First-principles data

crystal  symmetry  case  theory  remark  result  lab value
HfSiY  P4/nmm  -  DFT (r2SCAN)  the magnetic order is undecided  maximum magnetic moment on an individual atom 0.15 Bohr magnetons; volume magnetization μ0M 0.01 T; magnitude of the spin polarization at the Fermi level 0.0 %; energy advantage of parallel spin alignment over the best alternative arrangement 1 meV per magnetic atom  -
CaO6SrTiZr  I-4  -  MACE-MPA-0 (machine-learned potential)  -  average volume per atom 13 Å³ per atom  -
Al3Na4O14Si3  C2  -  DFT (r2SCAN)  -  density ρ 2.34 g/cc; formation energy with respect to competing phases 25 meV/atom; cohesive energy (E_coh) 5.57 eV/atom  -
vanadium(IV) oxide(M1)  -  -  DFT (r2SCAN)  -  maximum magnetic moment on an individual atom 0.86 Bohr magnetons; volume magnetization μ0M 0.40 T; magnitude of the spin polarization at the Fermi level 100 %; energy advantage of parallel spin alignment over the best alternative arrangement 50 meV per magnetic atom  -
La3SbSe6  Pm  -  r2SCAN+D4  -  density ρ 4.89 g/cc; formation energy with respect to competing phases 115 meV/atom  -
manganese tungsten oxide  P2/c  spins ferromagnetic  hybrid DFT (HSE06)  -  highest spin moment of any atom 4.511 Bohr magnetons  MnWO4 (P2/c): ordered moment = 4.42 μB (for Mn)
Au5H15K2Na3  C2/m  -  DFT (r2SCAN)  -  calculated Kane parameter Ep for the transition across the lowest direct bandgap 3.33 eV  -
TiTaRu2  Fm-3m  -  DFT (r2SCAN)  -  formation energy with respect to competing phases 29 meV/atom; electronic density of states at the Fermi level N(EF) 0.78 per eV per atom  -